{"compound": "GaYSc5N7", "space_group": "R3m, rhombohedral", "method": "PET-OMat-S (machine-learned potential)", "volume of the unit cell (hexagonal axes, Z = 3) [Å³]": 492.2}
{"compound": "alpha-Zn3(PO4)2", "space_group": "C2/c", "method": "r2SCAN", "unit cell volume [Å³]": 668.7, "number of formula units Z": 4, "volume per atom [Å³]": 12.86}
{"compound": "full-Heusler VFe2Si", "method": "PBE", "unit-cell volume (Z = 4) [Å³]": 178.7}
{"compound": "Pd5Te", "space_group": "Cmmm, orthorhombic", "method": "r2SCAN", "cell volume (Z = 2) [Å³]": 192.0, "volume per atom [Å³]": 16.00}
{"compound": "IrSrBaO4", "space_group": "I4mm, tetragonal", "method": "MACE-MPA-0 (machine-learned potential)", "unit-cell volume (Z = 2) [Å³]": 211.5, "volume per atom [Å³]": 15.11}
{"compound": "PtLa", "space_group": "P63/mmc, hexagonal", "method": "HSE06", "cell volume (4 atoms) [Å³]": 106.4, "volume per atom [Å³]": 26.60}
{"compound": "Bi2MgN", "space_group": "P63/mmc, hexagonal", "method": "PBEsol", "unit cell volume [Å³]": 173.0, "number of atoms in the cell": 8}
{"compound": "Li2CaCeF8", "space_group": "I-4", "method": "r²SCAN+rVV10", "unit cell volume (24 atoms) [Å³]": 290.4, "volume per atom [Å³]": 12.10}